Task: estimate the r2SCAN, with independent particles result for NaY3Se4 (No. 65).
Answer: film's extinction coefficient k at 248 nm 1.03 and film's refractive index n at 248 nm 2.77